DFT results

ordered Hg0.75Zn0.25S0.5Te0.5 [Amm2]; OFR2; unit cell volume (16 atoms) 452.3 Å³; volume per atom 28.27 Å³
NaMgAs [P4/nmm]; hybrid DFT (HSE06); unit cell volume 137.0 Å³; number of formula units Z 2
Ba2Ag [P-3m1]; DFT (r2SCAN); conventional cell volume 158.1 Å³; number of atoms in the cell 3; volume per atom 52.69 Å³
K3Nb2AsSe11 [Cc]; PBE+D3; unit cell volume (68 atoms) 1821 Å³; volume per atom 26.78 Å³
ordered In0.75Ga0.25Sb0.5As0.5 [Amm2]; DFT (LDA); unit cell volume (16 atoms) 492.7 Å³
Hf2WPd [Cmmm]; DFT (r2SCAN); volume of the conventional unit cell 145.2 Å³; number of atoms in the cell 8
SiCO4 [C2221]; MACE-MPA-0 (machine-learned potential); volume of the unit cell 255.0 Å³; number of atoms in the cell 24
Eu3Pd12Ag8P6 [Fm-3m]; PBE+U; unit-cell volume (116 atoms) 2057 Å³
AlBNP [P3m1]; DFT-PBEsol; cell volume (4 atoms) 45.72 Å³
TaNb2N [Cmmm]; DFT (r2SCAN); conventional cell volume (Z = 2) 119.1 Å³
simple cubic Bi [Pm-3m]; PBE+D3(BJ); volume of the unit cell (1 atom) 34.25 Å³; volume per atom 34.25 Å³
Sr4Se3 [C2/m]; DFT-PBEsol; unit-cell volume (14 atoms) 468.4 Å³
KYSeTe [R3m]; DFT-PBEsol; volume of the unit cell (hexagonal axes) 373.2 Å³; number of formula units Z 3
ordered In0.5Ga0.25Al0.25N [P3m1]; MACE-MPA-0 (machine-learned potential); cell volume 216.9 Å³; number of atoms in the cell 16
Ga(SO4)F [C2/m]; r2SCAN+rVV10; cell volume (28 atoms) 340.2 Å³
ordered Al0.5In0.5N [P3m1]; PET-MAD-S 1.6 (machine-learned potential); unit cell volume (4 atoms) 51.50 Å³
Sr2PtRh3 [R-3m]; r2SCAN+SOC; conventional cell volume (hexagonal axes) 344.4 Å³; number of atoms in the cell 18
CdZnS2 [P3m1]; DFT-PBEsol; unit cell volume 87.70 Å³; number of formula units Z 1
MgIr2Si [Fm-3m]; PET-OMat-S (machine-learned potential); unit cell volume (16 atoms) 219.2 Å³
body-centered cubic Nb; DFT (r2SCAN); cell volume V (2 atoms) 35.94 Å³
Au3Ag2In4 [P3m1]; PET-OMAD-S (machine-learned potential); cell volume V (Z = 1) 199.6 Å³; volume per atom 22.18 Å³
ScNi4Be8 [I4/mmm]; DFT (r2SCAN); unit cell volume 259.5 Å³; number of formula units Z 2
Cu2SnP2 [P-3m1]; MACE-MPA-0 (machine-learned potential); volume of the unit cell (Z = 1) 86.64 Å³
NbW2S4Se2 [P-3m1]; rev-vdW-DF2; unit cell volume (Z = 1) 171.4 Å³
Ru3Si [Fm-3m]; PET-OMat-S (machine-learned potential); unit cell volume 218.4 Å³; number of formula units Z 4
La3SbBi2 [P-3m1]; HSE03+SOC; unit cell volume 214.7 Å³; number of atoms in the cell 6
K3ClBr2 [P-3m1]; WC; cell volume V 200.8 Å³; number of atoms in the cell 6
Cs2RbGaF6 [R-3]; vdW-DF; unit cell volume (hexagonal axes, Z = 3) 612.3 Å³
CoBe [Pm-3m]; DFT-PBE; unit cell volume (2 atoms) 17.42 Å³
Sc5Al [P-62m]; DFT-PBEsol; unit-cell volume 132.0 Å³; number of atoms in the cell 6
YRu2GaC [Cmcm]; hybrid DFT (HSE06); unit cell volume 310.5 Å³; number of formula units Z 4
ordered Ga0.5Al0.5P0.5Sb0.5 [Pmm2]; TM; volume of the unit cell 96.20 Å³; number of atoms in the cell 4